With r²SCAN with HSE06 band edges, we obtain for oxygen-site nitrogen in LN-type TiZnO3 (optimal growth conditions for forming the defect) a ΔEf(q = +3) with the Fermi energy at the VBM of -1.70 eV, a ΔEf(q = 0) with the Fermi energy at the VBM of 2.66 eV and a ΔEf(q = -1) with the Fermi energy at the VBM of 4.33 eV.